monoclinic InGa3P2Sb2 [Cc, monoclinic] by GGA-PBEsol => conventional cell volume 816.1 Å³, number of atoms in the cell 32
orthorhombic Nb3NiSi3 [Immm, orthorhombic] by r2SCAN meta-GGA => conventional cell volume 418.3 Å³, number of formula units Z 4
trigonal platinum diselenide [P-3m1, trigonal] by rev-vdW-DF2 => conventional cell volume 61.83 Å³, number of atoms in the cell 3
hexagonal LiCuS [P63/mmc, hexagonal] by vdW-DF-cx => conventional cell volume 86.82 Å³, number of formula units Z 2